At the DFT-r2SCAN level, amorphous tungsten-tantalum-silicon-phosphorus (52 at.% W, 26 at.% Ta, 15 at.% Si and 7 at.% P) (remark: a learned potential made the glass) shows a harmonic heat capacity (500 K) of 0.162 J/(g K) and a harmonic heat capacity (600 K) of 0.164 J/(g K).